With r²SCAN, we obtain for Am2Ge2O7 (Fd-3m) (T/K = 300) a median heat-carrier MFP of 70 nm, a median phonon group velocity (heat-carrying modes) of 2.6 km/s and a κ-weighted median phonon relaxation time of 22 ps.
With r2SCAN with spin–orbit coupling, we obtain for conduction-band electrons in Bi2TeO6 (Cmce) a peak τ-scaled power factor σS²/τ at 300 K of 2.7 ×10¹⁰ W/(m K² s), a peak τ-scaled power factor σS²/τ at 600 K of 7.3 ×10¹⁰ W/(m K² s) and a peak τ-scaled power factor σS²/τ at 900 K of 14 ×10¹⁰ W/(m K² s).
With r²SCAN, we obtain for ordered ZnTe0.2Se0.8 (I-4m2) a crystallographic density Dx of 5.37 g cm⁻³, an energy relative to competing phases of 15 meV/atom and an E_coh of 2.75 eV atom⁻¹.
Calculations on CuAsSe2 (Pnma) with r2SCAN+rVV10 yield a magnitude of the As quadrupole coupling constant of 109 MHz and a highest-frequency As NQR line of 54.8 MHz.
Calculations on V_F in AgBi4F13 (I-4) (8g (0.07, 0.36, 0.89)) with r2SCAN with HSE06 band edges (remark: further charges may be stable) yield a photoluminescence linewidth at 300 K for recombination of a valence-band hole with the defect in charge state -1 of 0.70 eV.
With MS-B86bl, we obtain for Be2Zr (P6/mmm) a D(E) averaged from about 0.2 eV below to about 0.2 eV above EF of 0.611 states/eV per atom and an average Fermi velocity of 4.242 10⁵ m/s.
Calculations on Cu4Ag2Au5 (C2/m) with r²SCAN yield an enthalpy of formation of 0.0 eV atom⁻¹.
Calculations on AlPSe4 (P-42c) (T/K = 300) with r2SCAN+rVV10 yield a phonon frequency at which cumulative κ_lat reaches 50% of the total of 98 cm^-1 and a phonon frequency at which cumulative κ_lat reaches 90% of the total of 235 cm^-1.
With r2SCAN+U, we obtain for MnTaO4 (P-1) (at 600 K) a phonon frequency at which cumulative κ_lat reaches 50% of the total of 69 cm^-1 and a phonon frequency at which cumulative κ_lat reaches 90% of the total of 303 cm^-1.
Calculations on Ni12PtSb3 (P4/mmm) with r²SCAN yield a DOS at EF with SOC of 0.88 per eV per atom.
With HSE06, we obtain for Ta12AgIr14 (Fmm2) a D(E) averaged from about 0.4 eV below to about 0.4 eV above EF of 0.520 states/eV per atom.
Calculations on Cs2ZrSe3 (Cmcm) with r2SCAN+rVV10 yield a Vzz(Cs) of -5.40 ×10²¹ V/m², a ηQ(Cs) of 0.94, a magnitude of the Cs quadrupole coupling constant of 0.448 MHz, a highest-frequency Cs NQR line of 0.087 MHz, a Vzz(Zr) of 3.50 ×10²¹ V/m² and a ηQ(Zr) of 0.83.
With r2SCAN+U, we obtain for FeSnF4 (P-1) a separation of the two highest valence bands in the VBM spin channel of 0.06 eV.
Calculations on C10H10AgF6N4PS (P2_12_12) with r2SCAN+rVV10 yield a volume of 10 Å^3/atom.
Calculations on ordered Zr2NTe0.5Se0.5 (P-6m2) with HISS yield a D(E) averaged from about 0.2 eV below to about 0.2 eV above EF of 0.311 states/eV per atom.
With r²SCAN, we obtain for La3Cu6Ga5 (Immm) an enthalpy of formation of -0.4 eV atom⁻¹.